{"compound": "Hf4NiAl", "space_group": "I422", "system": "Ga substituting for Al, 1 in 4", "method": "r²SCAN", "density of states within about 0.4 eV of the Fermi level [states/eV per atom]": 1.046}
{"compound": "C6H5N2NaO6", "space_group": "C2", "method": "HSE06", "theoretical least direct gap [eV]": 2.73, "theoretical band gap with spin-orbit coupling [eV]": 2.55}
{"compound": "BaAuAs", "space_group": "P63/mmc", "system": "(0001) surface, ending in half a plane of Ba over AuAs", "method": "r²SCAN+rVV10", "surface energy [J/m2]": 1.0}
{"compound": "PuTiO3Cl", "space_group": "C2/m", "method": "r²SCAN shifted to the HSE06 gap", "refractive index at 589 nm (at 50° from a)": 2.19, "refractive index at 589 nm (at 33° from c)": 2.31, "refractive index at 589 nm (along b)": 2.33}
{"compound": "SnGeS3", "space_group": "P21/c", "system": "interstitial S, in the growth that favours it most", "method": "r²SCAN+rVV10 with HSE06 band edges", "formation energy with Fermi level at valence band top (charge +2) [eV]": 0.78, "formation energy with Fermi level at valence band top (charge +1) [eV]": 1.27, "formation energy with Fermi level at valence band top (charge 0) [eV]": 1.42, "formation energy with Fermi level at valence band top (charge -2) [eV]": 3.12}
{"compound": "BiGaSe3", "space_group": "Ama2", "method": "r²SCAN+rVV10", "electron mass within layers [m_e]": 0.28, "electron density of states mass [m_e]": 0.26, "effective density of conduction states at 300 K [per cm³]": 3.4e+18, "distance to the next conduction band [eV]": 0.33, "hole mass [m_e]": 1.2, "hole mass within layers [m_e]": 1.0}
{"compound": "LaMn4O(BO3)3", "space_group": "Cm", "method": "r²SCAN+U", "hole mass (along b) [m_e]": 4.6, "hole mass (at 24° from [101]) [m_e]": 9.9, "hole mass (at 19° from [10−1]) [m_e]": 27}
{"compound": "α-quartz silica", "space_group": "P3_221", "system": "Na–Zr complex (Na_i–Zr_Si)", "method": "r²SCAN", "binding energy (positive if they attract) (Zr_Si(0) + Na_i(+1) → Zr_Si–Na_i(+1)) [eV]": 0.17}
{"compound": "BaBi2CoO2(PO4)2", "space_group": "P2_1/c", "method": "r²SCAN+U", "electrons per atom (filled shells, Co 3d)": 7.2, "band centre from the valence band top (filled shells, Co 3d) [eV]": -2.41, "electrons per atom (filled shells, P 3p)": 1.0, "band centre from the valence band top (filled shells, P 3p) [eV]": -5.44, "electrons per atom (filled shells, O 2p)": 5.1, "band centre from the valence band top (filled shells, O 2p) [eV]": -3.16}
{"compound": "Mg2PtCu3", "space_group": "R-3m", "method": "r²SCAN", "states at the Fermi level per eV per atom of its element (Pt 5d)": 0.11, "states at the Fermi level per eV per atom of its element (Cu 3d)": 0.079}
{"compound": "ZnTaN2", "space_group": "P4/mmm", "method": "PBEsol", "formation energy [eV/atom]": -0.6}
{"compound": "Cs2Pd2PtSe4", "space_group": "Fmmm", "system": "+0.75% biaxial strain in the (010) plane", "method": "PBEsol", "remark": "doubtful", "mean electronic relative permittivity": 7.190, "long-wavelength refractive index (mean over directions)": 2.681}
{"compound": "V7Al45", "space_group": "C2/m", "system": "(001) surface, ending in half a plane of Al over Al and Al", "method": "r²SCAN", "surface energy [J/m2]": 1.5}
{"compound": "SbB2O2F5", "space_group": "P1", "method": "r²SCAN+rVV10", "density [g/cm³]": 3.41, "energy above competing phases [meV/atom]": 42, "cohesive energy [eV/atom]": 5.19}
{"compound": "NASICON-type NaHf2(AsO4)3", "system": "substitutional Mg on the Na site (MgNa)", "method": "r²SCAN with HSE06 band edges", "emission width at 300 K (hole capture at charge -1) [eV]": 0.83}
{"compound": "Zr6CrBi2", "space_group": "P-62m", "method": "r²SCAN", "log moment slope with log volume": 1.85, "hydrostatic bulk modulus [GPa]": 96.2}
{"compound": "CoBe2", "space_group": "Cmcm", "method": "r²SCAN", "permittivity at 633 nm (ε1)": 3.5, "permittivity at 633 nm (ε2)": 20}
{"compound": "Y2MgSe4", "space_group": "Fd-3m", "system": "Zr on Y's site", "method": "r²SCAN+rVV10 with HSE06 band edges", "remark": "further charges may be stable", "transition level above valence band (+1/0) [eV]": 1.72, "transition level below conduction band (+1/0) [eV]": 0.45}
{"compound": "La4Au3Sb8", "space_group": "P-4m2", "method": "r²SCAN+rVV10", "plasma frequency [eV]": 4.27, "rms Fermi velocity [×10⁵ m/s]": 7.73, "resistivity times mean free path [×10⁻¹⁶ Ω m²]": 23.9, "lowest plasma frequency [eV]": 1.12, "highest plasma frequency [eV]": 5.16, "resistivity times mean free path along best axis [×10⁻¹⁶ Ω m²]": 16.6}
{"compound": "TaCo4Zn", "space_group": "F-43m", "method": "r²SCAN", "colour CIELAB (L*)": 80, "colour CIELAB (a*)": 2, "colour CIELAB (b*)": 3, "colour CIELAB (C*)": 3}
{"compound": "HfTiO4", "space_group": "P2/c", "method": "r²SCAN shifted to the HSE06 gap", "onset of direct absorption at 1 per μm [eV]": 5.13, "theoretical onset above band gap [eV]": 0.30, "onset of direct absorption at 10 per μm [eV]": 5.26, "direct absorption at 589 nm [per μm]": 0.00, "efficiency of an ideal solar cell 0.5 μm thick by direct absorption [%]": 0.0}
{"compound": "Y3BiRu4O14", "space_group": "R-3m", "method": "r²SCAN", "largest spin moment within a sphere [μB]": 1.18}
{"compound": "magnesium hexafluorostannate (MgSnF6)", "space_group": "Fm-3m", "method": "PBEsol", "lowest optical phonon at the zone centre (negative if imaginary) [cm⁻¹]": -39.29, "mean electronic relative permittivity": 1.942, "long-wavelength refractive index (mean over directions)": 1.394, "birefringence (extraordinary less ordinary index)": 0.000}
{"compound": "Ni12Pt12Si22BAs (010)", "space_group": "P1", "system": "no spin", "method": "r²SCAN", "surface energy [J/m2]": 1.6}